{"formula": "AlGa3N4", "sg": "No. 31", "xc": "r2SCAN, harmonic", "band-edge frequency ratio f_upper/f_lower of the first phononic bandgap calculated with r2SCAN (1 if no gap exists)": 1.16, "zero-point energy (ZPE) calculated with r2SCAN [meV/atom]": 83.4, "DFT (r2SCAN) vibrational entropy at T = 298 K [J/(mol K)]": 115.2}